DFT results

monoclinic Rb2CoMnSe4 (space group No. 5) by DFT (r2SCAN) => unit-cell volume 477.8 Å³, number of formula units Z 2, volume per atom 29.86 Å³
BiVO4 (space group Pbcn) by r²SCAN+rVV10 => unit-cell volume (24 atoms) 314.4 Å³
AuAsF4 (space group Cmmm) by DFT-PBE => unit-cell volume (Z = 2) 213.9 Å³
TaHfCN (space group P4/mmm) by AM05 => unit-cell volume (4 atoms) 44.44 Å³, volume per atom 11.11 Å³
rhombohedral In5N2P2As (space group No. 160) by DFT-PBEsol => unit-cell volume (hexagonal axes, Z = 3) 649.2 Å³
rhombohedral LiBiO3 (lithium bismuthate) (space group No. 167) by DFT-PBEsol => unit-cell volume (hexagonal axes) 360.7 Å³, number of atoms in the cell 30
rhombohedral Ba2Pd6AuB (space group No. 166) by DFT (r2SCAN) => unit-cell volume (hexagonal axes) 601.5 Å³, number of formula units Z 3
hexagonal Hf6CoAl2 (space group No. 189) by DFT (r2SCAN) => unit-cell volume 174.4 Å³, number of atoms in the cell 9, volume per atom 19.38 Å³
trigonal Mg2HgCdTe4 (space group No. 156) by DFT (r2SCAN) => unit-cell volume 276.7 Å³, number of atoms in the cell 8
orthorhombic TiMoP2 (space group No. 44) by SevenNet-l3i5 (machine-learned potential) => unit-cell volume (8 atoms) 118.9 Å³, volume per atom 14.86 Å³
trigonal BaSr2ZrSn2O9 (space group No. 156) by rigid-ion Morse (force field) => unit-cell volume 209.1 Å³, number of atoms in the cell 15
monoclinic In3AlN4 (space group No. 6) by GFN1-xTB (tight binding) => unit-cell volume 128.4 Å³, number of atoms in the cell 8